At the r2SCAN + spin-orbit coupling level, Pt9FeMg2 in P4/mmm shows a MAE/V of -0.26 MJ/m³ and a MAE of -0.29 meV per magnetic atom.

According to PBEsol, Nb4TaHfN6 in P-6m2 has an elastic stiffness constant C33 of 658.5 GPa, an elastic stiffness constant C44 of 191.1 GPa, a Poisson's ratio (Hill) of 0.246, a speed of sound (longitudinal, polycrystalline) of 7.532 km s⁻¹, a shear sound speed (polycrystalline) of 4.374 km s⁻¹ and a θD from elastic constants of 658.1 K.

At the r2SCAN with HSE06 band edges level, a H interstitial in stannite-type ZnCu2GeS4 shows a (+/-) transition level above the valence band of 1.08 eV and a (+/-) transition level below the conduction band of 0.56 eV.

According to r2SCAN, CuVTi2N in P4/mmm has a Vzz(Ti) of -8.27 ×10²¹ V/m², a (Vxx − Vyy)/Vzz at the Ti site of 0.06, a Ti quadrupolar coupling magnitude of 49.4 MHz, a maximum titanium nuclear quadrupole resonance (NQR) frequency of 10.6 MHz, a Vzz(V) of -9.53 ×10²¹ V/m² and a (Vxx − Vyy)/Vzz at the V site of 0.00.

At the r2SCAN level, CuNiIrBa in R3m (-0.8% biaxial strain in the (0001) plane) (remark: doubtful) shows an average band velocity magnitude at EF of 3.180 10⁵ m/s.

According to r2SCAN, RuLi2TeO6 in Pnn2 has an average Bader charge of Li of 0.91 e, an average Bader charge of Ru of 1.92 e, an average Bader charge of Te of 3.32 e and an average Bader charge of O of -1.18 e.

At the rMS-RPBEl level, PtAu5 in Cmmm (-3.6% biaxial strain in the (100) plane) shows a DOS near EF (about ±0.2 eV) of 0.278 states/eV per atom, a strain energy per atom of 25.58 meV per atom and a mean in-plane stress σ∥ (positive = tensile) of -7.903 GPa.

According to r2SCAN+U, RbRa2Ni2F9 in R3m (at 300 K) has a grain-interior phonon thermal conductivity parallel to a at 100 nm grain size of 1.2 W m⁻¹ K⁻¹, a grain-interior phonon thermal conductivity parallel to b at 100 nm grain size of 1.2 W m⁻¹ K⁻¹ and a lattice thermal conductivity κL of an individual 100 nm crystallite along the c axis of 0.90 W m⁻¹ K⁻¹.

According to r2SCAN+rVV10, VCrSe4 in P2/m has a C44 of 8.5 GPa, a C55 of 8.4 GPa, a C66 of 39.4 GPa, a C15 of 0.2 GPa, a C25 of -0.5 GPa and a C35 of 0.2 GPa.

At the vdW-DF-cx level, GaAlY6N2 in Fm-3m shows a formation energy per atom of -1.18 eV atom⁻¹.

According to r2SCAN, AlZnCu2 in P4/mmm has an ωp of 8.10 eV, a root mean square (RMS) electron velocity on the Fermi surface of 12.7 ×10⁵ m/s, a ρλ of 9.92 ×10⁻¹⁶ Ω m², a smallest intraband plasma frequency of 8.04 eV, a Drude plasma energy (maximum over directions) of 8.23 eV and a figure of merit ρλ along the optimal transport axis of 9.91 ×10⁻¹⁶ Ω m².

According to r2SCAN+rVV10, a MAX-phase Zr2InN(0001)/hexagonal ScAl3C3(0001) stack has a shortest nearest-neighbour distance across the interface of 2.55 angstrom and an interface dipole Δ of 2.00 eV.